Calculated properties

At the HSE06 level, Ag₂AlGeS₄ (space group I4̄) shows a calculated direct gap Eg^dir of 0.85 eV.

According to r2SCAN, Sc₂Ti₂C₃ (space group C2/m) has an ε2 at 0.5 eV excluding the intraband (Drude) term of 34, an ε2 at 0.75 eV excluding the intraband (Drude) term of 24, an ε2 at 1 eV excluding the intraband (Drude) term of 20, an ε2 at 1.25 eV excluding the intraband (Drude) term of 17, an ε2 at 1.5 eV excluding the intraband (Drude) term of 15 and an ε2 at 2 eV excluding the intraband (Drude) term of 12.

According to r2SCAN, La3Ir2Zn9 (space group Immm) has a shortest Zn–Zn distance of 2.55 Å, a NN Ir–Zn separation of 2.58 Å and a NN La–Zn separation of 3.04 Å.

According to vdW-DF-cx, gamma-CuBr (space group F-43m) has a lattice parameter along the a axis of 5.627 Å. As measured, it has a = 5.7 Å (cF8).